Ca12Au6Al in Im-3 | DFT-r2SCAN | average volume per atom 30 Å3/atom
SrCaSiS4 in Ama2, No. 40 | DFT-r2SCAN | average volume per atom 24 Å3/atom
NaNpTiO6 in P-31c, No. 163 | DFT-r2SCAN | average volume per atom 14 Å3/atom
Pd0.492Rh0.508 in Fm-3m, No. 225, randomly substituted solid solution | DFT-r2SCAN | average volume per atom 14 Å3/atom
Ca2AtBr3 in R-3m, No. 166 | r2SCAN+rVV10 | average volume per atom 36 Å3/atom
CsMgH3 in R-3m, No. 166 | DFT-r2SCAN | average volume per atom 17 Å3/atom
Cs3H2F in Cmcm, No. 63 | PBEsol+D3 | average volume per atom 28 Å3/atom
SrPt4Sn in F-43m, No. 216 | DFT-r2SCAN | average volume per atom 19 Å3/atom